Task: estimate the r²SCAN result for Lu₃AlO₆ [R3̄, no. 148].
Answer: volume of the unit cell (hexagonal axes, Z = 6) 741.6 Å³

Q: What does vdW-DF-cx give for TlCaI₂Br [Cmcm, no. 63]?
A: The volume of the unit cell is 719.4 Å³ and the number of formula units Z is 4.

Task: estimate the rigid-ion Morse (force field) result for ordered Sn₀.₇₅Si₀.₂₅O₂ [Cmmm, no. 65].
Answer: volume of the unit cell 263.7 Å³, number of atoms in the cell 24 and volume per atom 10.99 Å³

Q: What does GGA-PBEsol give for MgAgInSe₃ [Cm, no. 8]?
A: The volume of the unit cell is 323.2 Å³ and the number of formula units Z is 2.

Task: estimate the PET-MAD-S 1.6 (machine-learned potential) result for magnesium gallium selenide [I4̄2m, no. 121].
Answer: volume of the unit cell 354.3 Å³ and number of formula units Z 2

Task: estimate the SevenNet-0 (machine-learned potential) result for CoZn₂Al₆ [P6̄2m, no. 189] (remark: doubtful: it relaxed to a cell whose proportions differ from the given one's by over 8%).
Answer: volume of the unit cell 143.4 Å³, number of formula units Z 1 and volume per atom 15.93 Å³

Task: estimate the PET-OMAD-S (machine-learned potential) result for RuPt [P4/nmm, no. 129].
Answer: volume of the unit cell (Z = 2) 56.64 Å³

Q: What does GGA-PBEsol give for Ti₃PtZn₂ [P4mm, no. 99]?
A: The volume of the unit cell is 91.21 Å³ and the number of atoms in the cell is 6.

Q: What does r²SCAN+rVV10 give for AlSbO₃ [R3m, no. 160]?
A: The volume of the unit cell (hexagonal axes, 15 atoms) is 168.8 Å³ and the volume per atom is 11.25 Å³.

Q: What does r²SCAN give for Fe₈NiPd₃ [P4/mmm, no. 123]?
A: The volume of the unit cell is 153.2 Å³ and the number of atoms in the cell is 12.

Task: estimate the r²SCAN+rVV10 result for Rh3Ga2Pb [P6/mmm].
Answer: volume of the unit cell (6 atoms) 104.8 Å³

Q: What does SevenNet-0 (machine-learned potential) give for ordered In₀.₅Al₀.₅Sb [P3m1, no. 156]?
A: The volume of the unit cell (4 atoms) is 133.0 Å³.

Task: estimate the PET-MAD-S 1.6 (machine-learned potential) result for RbAg₂TlSe₂ [C2/m, no. 12].
Answer: volume of the unit cell (Z = 8) 1349 Å³ and volume per atom 28.11 Å³

Q: What does mBEEF give for AgHg₂InSeS₃ [Cm, no. 8]?
A: The volume of the unit cell is 423.0 Å³, the number of atoms in the cell is 16 and the volume per atom is 26.44 Å³.

Task: estimate the r²SCAN result for Cd2Hg2S3Se [P3m1].
Answer: volume of the unit cell (8 atoms) 212.5 Å³

Q: What does r²SCAN give for PdGeSe [Pca2₁, no. 29]?
A: The volume of the unit cell is 224.9 Å³ and the number of formula units Z is 4.

Task: estimate the r²SCAN result for sodium sulfhydrate [P2₁/m, no. 11].
Answer: volume of the unit cell 101.1 Å³ and number of formula units Z 2

Task: estimate the r²SCAN result for NbFe₄As₂ [P4₂/mnm, no. 136].
Answer: volume of the unit cell 188.9 Å³, number of atoms in the cell 14 and volume per atom 13.49 Å³

Task: estimate the MS2 result for B2 TiRu [Pm-3m].
Answer: volume of the unit cell (Z = 1) 28.75 Å³

Task: estimate the r²SCAN result for ScGa3N4 [Cm].
Answer: volume of the unit cell 194.6 Å³ and number of formula units Z 2

Q: What does r²SCAN give for Sc₂HfNbO [P4/mmm, no. 123]?
A: The volume of the unit cell is 86.39 Å³ and the number of atoms in the cell is 5.

Q: What does r²SCAN give for Zn3O2 [C2221]?
A: The volume of the unit cell (120 atoms) is 1512 Å³.

Task: estimate the GGA-PBEsol result for PtAuIn [Imma].
Answer: volume of the unit cell (12 atoms) 247.7 Å³

Task: estimate the r²SCAN result for LaThN₂ [Pmmn, no. 59].
Answer: volume of the unit cell (Z = 2) 143.1 Å³